Computed values

Compound; Symmetry; Method; Result
Al2 As1 In2 P3; Fmm2, No. 42; WC; "conventional cell volume 747.4 Å³; number of formula units Z 4"
β-magnesium molybdate; -; PBE0; "conventional cell volume 645.6 Å³; number of atoms in the cell 48"
Ir-Ag compound IrAg; Cmmm, No. 65; PBEsol; conventional cell volume (Z = 2) 61.39 Å³
Nb2ZrC (niobium zirconium carbide); P63/mmc, No. 194; PBE; "conventional cell volume 131.1 Å³; number of atoms in the cell 8"
Sc3Y2N5 (scandium yttrium nitride); I4/mmm, No. 139; optB86b-vdW; conventional cell volume (20 atoms) 254.2 Å³
Sr5Pd4S (strontium palladium sulfide); Immm, No. 71; r2SCAN; "conventional cell volume 552.2 Å³; number of formula units Z 2; volume per atom 27.61 Å³"
bismuth calcium niobate; Cmc21, No. 36; r2SCAN; "conventional cell volume 751.5 Å³; number of formula units Z 4"
MgZrN2 (magnesium zirconium nitride); I41/amd, No. 141; PET-MAD-S 1.6 (machine-learned potential); "conventional cell volume 183.0 Å³; number of atoms in the cell 16"